Computed values

r²SCAN gives NiAu5 [Cmmm] a plasma frequency of 4.91 eV, a rms Fermi velocity of 5.78 ×10⁵ m/s, a resistivity times mean free path of 13.2 ×10⁻¹⁶ Ω m², a lowest plasma frequency of 4.52 eV, a highest plasma frequency of 5.32 eV and a resistivity times mean free path along best axis of 12.6 ×10⁻¹⁶ Ω m².
r²SCAN gives SrCeZn4 [No. 44] a plasma frequency of 3.08 eV, a rms Fermi velocity of 3.19 ×10⁵ m/s, a resistivity times mean free path of 19.4 ×10⁻¹⁶ Ω m², a lowest plasma frequency of 2.77 eV, a highest plasma frequency of 3.44 eV and a resistivity times mean free path along best axis of 17.2 ×10⁻¹⁶ Ω m².
r²SCAN predicts that cubic Laves phase LaMg2 has a plasma frequency of 3.39 eV, a rms Fermi velocity of 4.09 ×10⁵ m/s and a resistivity times mean free path of 18.3 ×10⁻¹⁶ Ω m².
r²SCAN predicts that HfNi4Al3 [No. 123] has a plasma frequency of 5.06 eV, a rms Fermi velocity of 5.20 ×10⁵ m/s, a resistivity times mean free path of 10.3 ×10⁻¹⁶ Ω m², a lowest plasma frequency of 5.04 eV, a highest plasma frequency of 5.11 eV and a resistivity times mean free path along best axis of 9.82 ×10⁻¹⁶ Ω m².
r²SCAN gives Ta3Se4 [No. 12] a plasma frequency of 2.28 eV, a rms Fermi velocity of 3.05 ×10⁵ m/s, a resistivity times mean free path of 31.0 ×10⁻¹⁶ Ω m², a lowest plasma frequency of 1.59 eV, a highest plasma frequency of 2.93 eV and a resistivity times mean free path along best axis of 19.3 ×10⁻¹⁶ Ω m².
r²SCAN gives Y2CoRhZn [No. 44] a plasma frequency of 2.38 eV, a rms Fermi velocity of 2.97 ×10⁵ m/s, a resistivity times mean free path of 29.1 ×10⁻¹⁶ Ω m², a lowest plasma frequency of 2.23 eV, a highest plasma frequency of 2.59 eV and a resistivity times mean free path along best axis of 27.6 ×10⁻¹⁶ Ω m².
r²SCAN predicts that Hf2TiNiCu2Al3 [No. 38] has a plasma frequency of 2.53 eV, a rms Fermi velocity of 3.02 ×10⁵ m/s, a resistivity times mean free path of 25.0 ×10⁻¹⁶ Ω m², a lowest plasma frequency of 1.64 eV, a highest plasma frequency of 3.69 eV and a resistivity times mean free path along best axis of 12.6 ×10⁻¹⁶ Ω m².
r²SCAN gives LaAu2Al4Si [No. 129] a plasma frequency of 4.10 eV, a rms Fermi velocity of 8.00 ×10⁵ m/s, a resistivity times mean free path of 25.5 ×10⁻¹⁶ Ω m², a lowest plasma frequency of 3.04 eV, a highest plasma frequency of 4.53 eV and a resistivity times mean free path along best axis of 21.9 ×10⁻¹⁶ Ω m².
r²SCAN predicts that ScPd9Ag2 [No. 123] has a plasma frequency of 4.53 eV, a rms Fermi velocity of 3.73 ×10⁵ m/s, a resistivity times mean free path of 11.6 ×10⁻¹⁶ Ω m², a lowest plasma frequency of 4.21 eV, a highest plasma frequency of 4.68 eV and a resistivity times mean free path along best axis of 11.0 ×10⁻¹⁶ Ω m².
r²SCAN+rVV10 gives Tl2PtI5 [Fmmm] a plasma frequency of 2.27 eV, a rms Fermi velocity of 11.0 ×10⁵ m/s, a resistivity times mean free path of 105 ×10⁻¹⁶ Ω m², a lowest plasma frequency of 0.07 eV, a highest plasma frequency of 3.93 eV and a resistivity times mean free path along best axis of 35.2 ×10⁻¹⁶ Ω m².
r²SCAN predicts that Rh5ZnAl4 [P4/mmm] has a plasma frequency of 4.44 eV, a rms Fermi velocity of 7.92 ×10⁵ m/s, a resistivity times mean free path of 22.5 ×10⁻¹⁶ Ω m², a lowest plasma frequency of 4.12 eV, a highest plasma frequency of 4.60 eV and a resistivity times mean free path along best axis of 21.1 ×10⁻¹⁶ Ω m².
r²SCAN gives W3IrB3 [No. 63] a plasma frequency of 4.00 eV, a rms Fermi velocity of 3.78 ×10⁵ m/s, a resistivity times mean free path of 12.8 ×10⁻¹⁶ Ω m², a lowest plasma frequency of 3.61 eV, a highest plasma frequency of 4.61 eV and a resistivity times mean free path along best axis of 10.1 ×10⁻¹⁶ Ω m².